Calculated properties

With r2SCAN+rVV10, we obtain for a-GeO2-La2O3-TeO2 (molar ratio 73.8:2.6:23.6) (remark: a learned potential made the glass; this method failed its lab check; its conductivities tend to be low) an AF thermal conductivity at room temperature of 0.549 W/(m K) and a thermal diffusivity D at room temperature of 0.270 mm²/s.
With r2SCAN+rVV10, we obtain for a-Se39Si32Ge29 (remark: a learned potential made the glass; this method failed its lab check; its conductivities tend to be low) an AF thermal conductivity at room temperature of 0.230 W/(m K) and a thermal diffusivity D at room temperature of 0.155 mm²/s.
With r2SCAN+rVV10, we obtain for a-ZnO-SiO2 (molar ratio 75:25) (remark: a learned potential made the glass; this method failed its lab check; its conductivities tend to be low) an AF thermal conductivity at room temperature of 0.679 W/(m K) and a thermal diffusivity D at room temperature of 0.273 mm²/s.
Calculations on a-Si0.6B0.4 (1.956 g/cm3) with r2SCAN+rVV10 (remark: a learned potential made the glass; this method failed its lab check; its conductivities tend to be low) yield an AF thermal conductivity at room temperature of 0.623 W/(m K) and a thermal diffusivity D at room temperature of 0.373 mm²/s.